r²SCAN predicts that tetragonal La₁₀S₁₉ (P4₂/n) has a shear modulus of elasticity of 39.9 GPa, a Young's modulus (Y) of 102 GPa, a Poisson's ratio σ of 0.28, a crystallographic density Dx of 4.82 g/cm3, a bulk modulus of elasticity of 75.4 GPa and an elastic anisotropy (universal index) of 0.06.
r²SCAN gives tetragonal LuBa₂Si₂O₆F₃ (P4/mmm) a V/N of 17.5 Å^3/atom.
r²SCAN gives Ni2PdSb (Pmmn) an elastic stiffness constant C11 of 255 GPa, an elastic stiffness constant C12 of 159 GPa, an elastic stiffness constant C13 of 134 GPa, an elastic stiffness constant C22 of 199 GPa, an elastic stiffness constant C23 of 166 GPa and an elastic stiffness constant C33 of 211 GPa.
r2SCAN+U+rVV10 gives the (121̄) face of triclinic CoAgF₆ (P1̄) (outermost layer 0.5 F (out of AgCoF₂), subsurface 0.5 F (out of 2 F), 0.5 F (out of 2 F), a half-occupied layer of AgCoF₂, 1.5 F (out of 2 F), 1.5 F (out of 2 F), AgCoF₁.₅ (out of AgCoF₂) and 2 F, from the bulk band edges) a conduction band minimum below the vacuum level of 8.74 eV.
r²SCAN gives β1-InMg₃ a heat of formation of -0.11 eV per atom.
PBEsol+DMFT at 600 K with a fixed double counting, paramagnetic gives TiPt5Be4 (P4/mmm) an Eg (DMFT, paramagnetic) of 0.0 eV, a ratio of the DMFT effective mass to the band mass of 1.15, a Sommerfeld coefficient γ per formula unit from DMFT of 8.9 mJ/(mol K²), an instantaneous local moment from dynamical mean-field theory of 1.621 Bohr magnetons and a DMFT persistent local moment of 0.24 Bohr magnetons.
HSE06 predicts that Li5InO4 (Pbca) has a magnetization M of 0.00 μ_B/atom.
r²SCAN predicts that trigonal GaInP₂ (P3m1) (-2.25% uniaxial strain along [1-100]) has a V/N of 22.7 Å^3/atom.